Calculated properties

double perovskite Ba2MnMoO6 (Fm-3m) by Boltzmann equation in r²SCAN+U -> share of the lattice thermal conductivity that is tunnelling between modes at 300 K by the Boltzmann equation in r2SCAN+U 9.82 %, mean width of the phonons, as a share of their frequency, at 300 K by the Boltzmann equation in r2SCAN+U 2.88 %
hollandite TiO2 (I4/m) by Boltzmann equation in r²SCAN+U -> share of the lattice thermal conductivity that is tunnelling between modes at 300 K by the Boltzmann equation in r2SCAN+U 10.03 %, ratio of the best direction's lattice thermal conductivity to the worst's at 300 K by the Boltzmann equation in r2SCAN+U 2.01, lattice thermal conductivity in its worst direction at 300 K by the Boltzmann equation in r2SCAN+U 4.53 W/(m K), mean width of the phonons, as a share of their frequency, at 300 K by the Boltzmann equation in r2SCAN+U 4.58 %, mean lattice thermal conductivity in r2SCAN+U at 300 K 6.06 W/(m K); vs experiment: TiO2 (P42/mnm): thermal conductivity 8.4 W/(m K) (polycrystal, 300 K, sample density 4.175 g/cm3)